DFT results

[r²SCAN] Sc3ZrCo4 (P4/mmm): shear modulus = 69.8 GPa, Young's modulus = 173 GPa, Poisson ratio = 0.24, density = 6.09 g/cm³, hydrostatic bulk modulus = 111 GPa, universal anisotropy index = 0.04
[r²SCAN] HfRhSr2O6 (Fm-3m): shear modulus = 95.2 GPa, Young's modulus = 243 GPa, Poisson ratio = 0.28, density = 7.12 g/cm³, hydrostatic bulk modulus = 182 GPa, universal anisotropy index = 0.43
[r²SCAN] MgNi3Rh3P4 (P-6m2): shear modulus = 64.0 GPa, Young's modulus = 174 GPa, Poisson ratio = 0.36, density = 7.49 g/cm³, hydrostatic bulk modulus = 202 GPa, universal anisotropy index = 0.11
[r²SCAN] RhCa6Sr2 (Fm-3m): shear modulus = 8.9 GPa, Young's modulus = 22.7 GPa, Poisson ratio = 0.28, density = 2.32 g/cm³, hydrostatic bulk modulus = 16.9 GPa, universal anisotropy index = 1.2
[r2SCAN+U+rVV10] Ni3Hg2O8 (C2/m): shear modulus = 48 GPa, Young's modulus = 131 GPa
[r²SCAN] SnCoLa3 (Pm-3m): shear modulus = 25.0 GPa, Young's modulus = 64.7 GPa, Poisson ratio = 0.29, density = 6.69 g/cm³, hydrostatic bulk modulus = 52.5 GPa, universal anisotropy index = 0.85
[r²SCAN] NdMnGeH (P4/nmm): shear modulus = 57.8 GPa, Young's modulus = 139 GPa, Poisson ratio = 0.21, density = 6.78 g/cm³, hydrostatic bulk modulus = 76.9 GPa, universal anisotropy index = 0.62
[r²SCAN] Nd2OSeF2 (P63/m): shear modulus = 47.8 GPa, Young's modulus = 122 GPa, Poisson ratio = 0.27, density = 6.52 g/cm³, hydrostatic bulk modulus = 88.8 GPa, universal anisotropy index = 0.10
[r²SCAN] AuV4C2As (P-6m2): shear modulus = 90.8 GPa, Young's modulus = 238 GPa, Poisson ratio = 0.31, density = 8.56 g/cm³, hydrostatic bulk modulus = 206 GPa
[r2SCAN+D4] Bi3Pt2La5Sb2 (P-3m1): shear modulus = 33 GPa, Young's modulus = 85 GPa
[r²SCAN] Ni2CaGeP (I4mm): shear modulus = 60.6 GPa, Young's modulus = 153 GPa, Poisson ratio = 0.26, density = 5.70 g/cm³, hydrostatic bulk modulus = 108 GPa, universal anisotropy index = 0.38
[r²SCAN] In3Pt2MgBa2 (Cm): shear modulus = 24.1 GPa, Young's modulus = 61.6 GPa, Poisson ratio = 0.28, density = 8.01 g/cm³, hydrostatic bulk modulus = 41.5 GPa, universal anisotropy index = 1.0
[r²SCAN] Hf2BN (Cmcm): shear modulus = 148 GPa, Young's modulus = 365 GPa, Poisson ratio = 0.24, density = 12.9 g/cm³, hydrostatic bulk modulus = 231 GPa, universal anisotropy index = 0.33
[r²SCAN] Zr6Si2P (P-62m): shear modulus = 81.9 GPa, Young's modulus = 205 GPa, Poisson ratio = 0.25, density = 6.04 g/cm³, hydrostatic bulk modulus = 137 GPa, universal anisotropy index = 0.13
[r²SCAN] Zn4MoTi5 (P4/mmm): shear modulus = 51.6 GPa, Young's modulus = 136 GPa, Poisson ratio = 0.32, density = 6.37 g/cm³, hydrostatic bulk modulus = 124 GPa, universal anisotropy index = 1.0
[r2SCAN+U] WCaRa2O6 (Fm-3m): shear modulus = 70 GPa, Young's modulus = 175 GPa
[r2SCAN+rVV10] Na2Se2 (sodium diselenide) (P6_3/mmc): shear modulus = 14.1 GPa, Young's modulus = 35.9 GPa, Poisson ratio = 0.27, density = 3.43 g/cm³, hydrostatic bulk modulus = 26.4 GPa, universal anisotropy index = 0.30; vs lab value: density = 3.35 g/cm³ (Li2O2 type)
[r2SCAN+rVV10] CoTaB (Pmmn): shear modulus = 185 GPa, Young's modulus = 457 GPa
[r2SCAN+rVV10] ordered Mg0.5Hg0.5Se (P3m1): shear modulus = 13.9 GPa, Young's modulus = 38.4 GPa, Poisson ratio = 0.38, density = 5.78 g/cm³, hydrostatic bulk modulus = 51.4 GPa, universal anisotropy index = 0.27
[r²SCAN] Zr2Ni2Ag (P4/mbm): shear modulus = 54 GPa, Young's modulus = 145 GPa
[r²SCAN] BaNaBO3 (C2/m): shear modulus = 29.7 GPa, Young's modulus = 78.5 GPa, Poisson ratio = 0.32, density = 4.50 g/cm³, hydrostatic bulk modulus = 70.0 GPa, universal anisotropy index = 4.7
[r²SCAN] RuAl6Ge2 (P-62m): shear modulus = 45.2 GPa, Young's modulus = 117 GPa, Poisson ratio = 0.30, density = 4.59 g/cm³, hydrostatic bulk modulus = 94.7 GPa, universal anisotropy index = 0.10
[r2SCAN+U] FeIn3Ti2O10 (P21): shear modulus = 91.9 GPa, Young's modulus = 238 GPa, Poisson ratio = 0.30, density = 5.96 g/cm³, hydrostatic bulk modulus = 190 GPa, universal anisotropy index = 0.12
[r²SCAN] Al4FeMn (P4/mmm): shear modulus = 91 GPa, Young's modulus = 215 GPa
[r²SCAN] Nb2Co (I4/mcm): shear modulus = 67 GPa, Young's modulus = 182 GPa
[r²SCAN] Bi6IO12 (R-3): shear modulus = 27 GPa, Young's modulus = 72 GPa
[r²SCAN] La7Pt3 (P63mc): shear modulus = 14.1 GPa, Young's modulus = 38.4 GPa, Poisson ratio = 0.37, density = 8.43 g/cm³, hydrostatic bulk modulus = 47.7 GPa, universal anisotropy index = 0.20
[r2SCAN+rVV10] Ti4Hg3PbO12 (Im-3): shear modulus = 86 GPa, Young's modulus = 227 GPa
[r²SCAN] GdCoGa5 (P4/mmm): shear modulus = 62.3 GPa, Young's modulus = 153 GPa, Poisson ratio = 0.23, density = 7.83 g/cm³, hydrostatic bulk modulus = 94.5 GPa, universal anisotropy index = 0.06
[r²SCAN] Bi3Pd12Ca (P4/mmm): shear modulus = 43.8 GPa, Young's modulus = 118 GPa, Poisson ratio = 0.35, density = 11.7 g/cm³, hydrostatic bulk modulus = 133 GPa, universal anisotropy index = 0.19
[r²SCAN] SrSbF5 (Pbcm): shear modulus = 21.1 GPa, Young's modulus = 54.6 GPa, Poisson ratio = 0.29, density = 4.67 g/cm³, hydrostatic bulk modulus = 44.2 GPa, universal anisotropy index = 0.72
[r2SCAN+U] FeRbSi2O6 (C2/c): shear modulus = 67 GPa, Young's modulus = 171 GPa